Calculated properties

Q: What does GFN1-xTB (tight binding) give for ordered Sn₀.₁Ge₀.₁Si₀.₈C (R3m, rhombohedral)?
A: The cell volume (hexagonal axes, 60 atoms) is 693.8 Å³.

Q: What does PBEsol give for ZrRuN₂ (R3̄m, rhombohedral)?
A: The cell volume (hexagonal axes, Z = 3) is 124.2 Å³ and the volume per atom is 10.35 Å³.

Q: What does BEEF-vdW give for Ta₂ZnAl (Amm2, orthorhombic)?
A: The cell volume (8 atoms) is 132.8 Å³.

Task: estimate the r2SCAN result for TaMo₅ (C2/m, monoclinic).
Answer: cell volume 191.6 Å³ and number of atoms in the cell 12